First-principles data

1. calcium magnesium oxide (C2/c): r2SCAN+U net moment 0.00 μB/atom
2. C30H24MnN4O8 (P-1): r2SCAN+rVV10 net moment 0.07 μB/atom
3. CdF6PdRb (Imma): r²SCAN net moment 0.00 μB/atom
4. Al2CaMnO6 (P21/c): r2SCAN+U+rVV10 (remark: the magnetic order is undecided) net moment 0.00 μB/atom
5. NiPt2Sc (Cmmm): MS-B86bl net moment 0.16 μB/atom
6. CsLiPuSe3 (Cmcm): r2SCAN+rVV10 net moment 0.00 μB/atom
7. BaMnP2Se8 (P-3): r2SCAN+rVV10 net moment 0.25 μB/atom
8. Co5Ir (C2/m): HSE06 net moment 1.88 μB/atom
9. F10K4Np (I4/m): r²SCAN net moment 0.07 μB/atom
10. SbNi2GaO6 (R3): CAM-B3LYP net moment 0.00 μB/atom
11. (100)-oriented As2CaCoRu surface (I-4m2), film 4.0 angstroms in thickness: PBEsol net moment 0.12 μB/atom
12. NaU2O2Br6 (Immm): r2SCAN+rVV10 net moment 0.00 μB/atom
13. Co2Ga9Sc3 (Immm): r²SCAN net moment 0.00 μB/atom
14. AsOPrZn (P4/nmm): r2SCAN+rVV10 (remark: 4f moments left out) net moment 0.00 μB/atom
15. CaAl2Te3S (R3m): r²SCAN net moment 0.00 μB/atom
16. Ba4CeMn3O12 (R-3m): r2SCAN+U net moment 0.00 μB/atom
17. RbLiTe (P4/nmm): r2SCAN+rVV10 net moment 0.00 μB/atom
18. CuMg14MnO16 (Pmmm): r2SCAN+U net moment 0.12 μB/atom
19. Co5Cu (Cmmm), +0.75% biaxial strain parallel to (100): PBEsol net moment 1.34 μB/atom
20. C2Li4LuO4Sc3 (R-3m): r²SCAN net moment 0.00 μB/atom
21. Ag2GeRaS4 (I-42m): r2SCAN+rVV10 net moment 0.00 μB/atom
22. Ag2Cl4Co (I-42m): r2SCAN+U+rVV10 net moment 0.43 μB/atom
23. BeGa2O4 (Fd-3m): r²SCAN net moment 0.00 μB/atom
24. FeGe2Zr3 (Pnma): r²SCAN net moment 0.00 μB/atom